| Crystal | Space group | System | Method | Lattice thermal conductivity [W m⁻¹ K⁻¹] | Phonon thermal conductivity of the isotopically pure crystal [W m⁻¹ K⁻¹] | κ_lat (grain size 100 nm) [W m⁻¹ K⁻¹] | Lattice thermal diffusivity α_L [mm²/s] | ρc_v [MJ/(m³ K)] | Heat-capacity-weighted anharmonic phonon linewidth as a percentage of frequency |
|---|---|---|---|---|---|---|---|---|---|
| LiInRh4O8 | F-43m | temperature: 600 K | r²SCAN | 13 | 13 | 7.7 | 3.8 | 3.31 | 2.5 |
| TlYbS2 | R-3m | temperature: 300 K | r²SCAN | 1.8 | 1.8 | 1.5 | 1.1 | 1.56 | 3.4 |